| crystal | space group | theory | remark | net magnetic moment [μB/formula unit] |
|---|---|---|---|---|
| CaCoSb₂ (calcium cobalt antimonide) | P4/nmm | PBEsol | another spin order may be lower | 0.6 |
| K5SbTe | P4/mmm | PBE | - | 0.00 |
| Sc2TiBiO6 | R3 | PBEsol | another spin order may be lower | 0.95 |
| Tl₂LiMnH₆ (thallium lithium manganese hydride) | P-3m1 | rev-vdW-DF2 | another spin order may be lower | 2.0 |
| Mn₂SeTe | P4mm | LDA | another spin order may be lower | 2.90 |
| GaAlSb2 | P-4m2 | r²SCAN+rVV10 | - | 0.00 |
| Ti₃ScCN₃ | Pm-3m | r2SCAN | - | 0.00 |
| YVCu₂Te₄ (yttrium vanadium copper telluride) | P2/m | HSE06 | another spin order may be lower | 2.0 |
| MgSbF₅ | C2/c | r2SCAN | - | 0.00 |
| CuSbSe | Pnma | vdW-DF-cx | - | 0.00 |
| NiFe | R-3m | PBE | - | 3.07 |
| Bi₂InMgPd₈Mn₄ | C2/m | PBEsol | another spin order may be lower | 17.38 |
| NbWS₄ (niobium tungsten sulfide) | Pmmn | r²SCAN+rVV10 | - | 0.00 |
| Li₂Pt₂H₃ (lithium platinum hydride) | Pmmm | PBEsol | - | 0.00 |
| MgVO₃ (magnesium vanadium oxide) | Cmcm | r2SCAN | - | 0.00 |
| Sr₆Ni₃O₁₁ (strontium nickel oxide) | Immm | r2SCAN | the magnetic order is undecided | 2.32 |
| Sr2CoRh3 | R-3m | r2SCAN | - | 0.00 |
| Ag₂GeS₃ | Cmc2₁ | r2SCAN | - | 0.00 |
| K4MgF5 | I4/m | r2SCAN | - | 0.44 |
| Sc2Nb2C3 | P4/mmm | r2SCAN | - | 0.00 |
| Y₂Ni₃MnGe₄ (yttrium nickel manganese germanide) | P-4m2 | WC | other calculations of this phase find no net moment | 2.47 |
| Ag2GeTe2Se | Cmc21 | r²SCAN+rVV10 | - | 0.00 |
| LiBH4 | F-43m | r2SCAN | - | 0.00 |
| Fe₈Al₂Si (iron aluminum silicide) | C2/m | r2SCAN | - | 19.64 |
| BeBrCl | Cmc2₁ | r²SCAN+rVV10 | - | 0.00 |
| intermetallic BaNi | P6₃/mmc | PBE | - | 0.00 |
| Rb2AgScF6 | Fm-3m | r²SCAN+rVV10 | - | 0.00 |
| Cs₂OsBr₆ (cesium osmium bromide) | Fm-3m | r²SCAN+rVV10 | - | 2.00 |
| B2 MnPt | Pm-3m | WC | not the ground state | 4.44 |
| intermetallic RuCo | R-3m | r2SCAN | not the ground state | 2.28 |
| MnGeO4 | I41md | PBEsol | - | 0.00 |
| MnCoGe | P63/mmc | PBEsol | - | 2.78 |